First-principles data

## cubic nickel digermanide [Fm-3m], spin-orbit: if heavy
r²SCAN results
logarithmic mean energy of the phonons that couple in r2SCAN, with any correction for spin-orbit coupling: 14.4 meV
London penetration depth without defects in r2SCAN, with any correction for spin-orbit coupling: 36 nm
coherence length without defects in r2SCAN, with any correction for spin-orbit coupling: 3554 nm
product of λ and the phonons' mean square energy in r2SCAN, with any correction for spin-orbit coupling: 124 meV²